First-principles data

Sr2Bi2O7 in C2/m by sX-LDA -> computed band gap 2.76 eV
Ba2In2Ge2As in C2/m by r2SCAN -> partial DOS of As 4p states at E_F per eV and As atom 0.18
Mg4AgIn3 in #123 by r2SCAN -> hyperbolic bandwidth 0.00 eV, interband ε_2 averaged over 800–2500 nm 51
rhombohedral EuMo6S8 by r2SCAN -> mean Bader atomic volume of europium 19.5 Å^3, mean Bader atomic volume of molybdenum 13.3 Å^3, mean Bader atomic volume of sulfur 23.0 Å^3
Al2V3S6 in #163 by r2SCAN -> mean atomic volume 16.6 Å³/atom
zinc blende BSb by HSE06 -> computed min. direct gap 3.46 eV
RbCeCuBr6 in #2 by r2SCAN+rVV10 -> spin polarization at the Fermi level 100 %
BaTb2S4 in Pnma, Dy on Tb's site, site 4c at 0.08 0.25 0.9, in the growth that favours it most by r2SCAN+rVV10 with HSE06 band edges -> formation energy E_f of the defect with charge +2 for a Fermi level at the top of the valence band 0.64 eV, formation energy E_f of the defect with charge 0 for a Fermi level at the top of the valence band 0.01 eV